First-principles data

When Br8In2Mn3 [C2/m] is calculated with r2SCAN+U+rVV10, the DOS-weighted average of E − E_VBM over occupied Br 4p states is -2.68 eV.
We ran r2SCAN on Ag5LuRa2S6 [C2/m] and found that its DOS-weighted average of E − E_VBM over occupied S 3p states is -2.66 eV.